Simulation summary

Co2DyGe2 [I4/mmm, no. 139] by r2SCAN meta-GGA -> unit-cell volume (Z = 2) 156.9 Å³
Ca15SrGe16N32 [I-4, no. 82] by r²SCANh -> unit-cell volume 1682 Å³, number of formula units Z 2
Na2Pt3Se4 [Fmmm] by r²SCAN+rVV10 -> unit-cell volume 810.4 Å³, number of formula units Z 4
GeSn2N4 [Pm, no. 6] by DFT (PBEsol) -> unit-cell volume 207.9 Å³, number of formula units Z 2